crystal  symmetry  method  result
AgCu5Pd6  Cmmm  DFT (r2SCAN)  worst-axis resistivity scaling figure of merit ρ0 × λ 11.9 ×10⁻¹⁶ Ω m²
Sn3Pd2RhYLa2  Amm2  DFT (r2SCAN)  worst-axis resistivity scaling figure of merit ρ0 × λ 39.7 ×10⁻¹⁶ Ω m²
Zn5MoTi6  Cmmm  DFT (r2SCAN)  worst-axis resistivity scaling figure of merit ρ0 × λ 29.6 ×10⁻¹⁶ Ω m²
LaCuAgSn2  I-4m2  DFT (r2SCAN)  worst-axis resistivity scaling figure of merit ρ0 × λ 21.9 ×10⁻¹⁶ Ω m²
Mg5Ge2Bi2  Cmce  DFT (r2SCAN)  worst-axis resistivity scaling figure of merit ρ0 × λ 72.6 ×10⁻¹⁶ Ω m²
In3Pd12Y  P4/mmm  DFT (r2SCAN)  worst-axis resistivity scaling figure of merit ρ0 × λ 20.7 ×10⁻¹⁶ Ω m²
Ni2SmSb2  P4/nmm  DFT (r2SCAN)  worst-axis resistivity scaling figure of merit ρ0 × λ 27.6 ×10⁻¹⁶ Ω m²
Ni5SiSb  P4/mmm  DFT (r2SCAN)  worst-axis resistivity scaling figure of merit ρ0 × λ 14.1 ×10⁻¹⁶ Ω m²
NiRh4Ir5  P4/mmm  DFT (r2SCAN)  worst-axis resistivity scaling figure of merit ρ0 × λ 5.78 ×10⁻¹⁶ Ω m²
PdPtSi  P-62m  DFT (r2SCAN)  worst-axis resistivity scaling figure of merit ρ0 × λ 26.9 ×10⁻¹⁶ Ω m²
RhTiAs  Pnma  DFT (r2SCAN)  worst-axis resistivity scaling figure of merit ρ0 × λ 120 ×10⁻¹⁶ Ω m²
YCa5S6  C2/m  DFT (r2SCAN)  worst-axis resistivity scaling figure of merit ρ0 × λ 38.6 ×10⁻¹⁶ Ω m²
MnRhSn4  I422  DFT (r2SCAN)  worst-axis resistivity scaling figure of merit ρ0 × λ 35.4 ×10⁻¹⁶ Ω m²
Zn7Ni5La  Imm2  DFT (r2SCAN)  worst-axis resistivity scaling figure of merit ρ0 × λ 33.9 ×10⁻¹⁶ Ω m²
GaNbTi2  Cmcm  DFT (r2SCAN)  worst-axis resistivity scaling figure of merit ρ0 × λ 15.6 ×10⁻¹⁶ Ω m²
AlPd4Hf3  P4/mmm  DFT (r2SCAN)  worst-axis resistivity scaling figure of merit ρ0 × λ 30.1 ×10⁻¹⁶ Ω m²
Cu4PdNi  P4/mmm  DFT (r2SCAN)  worst-axis resistivity scaling figure of merit ρ0 × λ 10.7 ×10⁻¹⁶ Ω m²
Rh2Ca3Sb3  Cmcm  DFT (r2SCAN)  worst-axis resistivity scaling figure of merit ρ0 × λ 37.9 ×10⁻¹⁶ Ω m²
CrHfSi  P4/nmm  DFT (r2SCAN)  worst-axis resistivity scaling figure of merit ρ0 × λ 52.0 ×10⁻¹⁶ Ω m²
Hf2Nb3Ge4  P21/c  DFT (r2SCAN)  worst-axis resistivity scaling figure of merit ρ0 × λ 25.2 ×10⁻¹⁶ Ω m²
AgPt6Cr  P4/mmm  DFT (r2SCAN)  worst-axis resistivity scaling figure of merit ρ0 × λ 12.1 ×10⁻¹⁶ Ω m²
PtPdRhW  P4mm  DFT (r2SCAN)  worst-axis resistivity scaling figure of merit ρ0 × λ 15.1 ×10⁻¹⁶ Ω m²
CoYSi3  I4mm  DFT (r2SCAN)  worst-axis resistivity scaling figure of merit ρ0 × λ 19.1 ×10⁻¹⁶ Ω m²
Ga2InLa2  Cmmm  DFT (r2SCAN)  worst-axis resistivity scaling figure of merit ρ0 × λ 33.2 ×10⁻¹⁶ Ω m²
NiCa2P2  C2/m  DFT (r2SCAN)  worst-axis resistivity scaling figure of merit ρ0 × λ 169 ×10⁻¹⁶ Ω m²
GaIr3  I4/mmm  DFT (r2SCAN)  worst-axis resistivity scaling figure of merit ρ0 × λ 32.7 ×10⁻¹⁶ Ω m²
Ni13V2  P-1  DFT (r2SCAN)  worst-axis resistivity scaling figure of merit ρ0 × λ 15.2 ×10⁻¹⁶ Ω m²; spin polarisation of the current 10 %
FeHf6Si2  P-62m  DFT (r2SCAN)  worst-axis resistivity scaling figure of merit ρ0 × λ 27.7 ×10⁻¹⁶ Ω m²; spin polarisation of the current 20 %
EuAg  Pnma  DFT (r2SCAN)  worst-axis resistivity scaling figure of merit ρ0 × λ 27.8 ×10⁻¹⁶ Ω m²; spin polarisation of the current -24 %
AuCu5Pt6  Immm  DFT (r2SCAN)  worst-axis resistivity scaling figure of merit ρ0 × λ 9.94 ×10⁻¹⁶ Ω m²
Mn5MoTa6  Cmmm  DFT (r2SCAN)  worst-axis resistivity scaling figure of merit ρ0 × λ 15.9 ×10⁻¹⁶ Ω m²
Sc5CP2  Pbam  DFT (r2SCAN)  worst-axis resistivity scaling figure of merit ρ0 × λ 48.7 ×10⁻¹⁶ Ω m²